Simulation summary

## tetragonal CaAuAl₃ [I4mm]
r2SCAN meta-GGA results
C_abs/V of a small sphere in water (400–700 nm): 13 μm²/μm³
C_abs/V of a small sphere in water (700–1350 nm): 6.2 μm²/μm³

## tetragonal SnNb₂GaSb₂ [P4̄m2]
PET-OMat-S (machine-learned potential) results
remark: without LO-TO splitting
highest optical phonon frequency at Γ: 218 cm-1

## monoclinic Na₃Y₂TiTe₆ [C2/m]
r²SCAN+rVV10 results
electron effective mass m*: 1.70 mₑ

## tetragonal Zr₂Ga(101) slab [I4/mcm]
r2SCAN meta-GGA results
surface energy: 1.8 J m-2

## δ′-dititanium nitride, +0.75% (110) biaxial strain
r2SCAN meta-GGA results
DOS near EF (about ±0.2 eV): 0.420 states/eV per atom
energy difference ΔE with respect to the unstrained lattice: 1.189 meV atom⁻¹
mean biaxial stress (tension positive): 2.232 GPa

## monoclinic RaMoN₃ [C2/m]
HSE06 hybrid DFT results
calculated band gap Eg: 1.2 eV

## rhombohedral BaMg₂In₄Ga [R3̄m]
r2SCAN meta-GGA results
L* value: 90
CIELAB a*: -1
b*: 1
chroma C*: 2

## cubic VRh₂Zn [Fm3̄m]
r2SCAN meta-GGA results
D(EF): 0.59 per eV per atom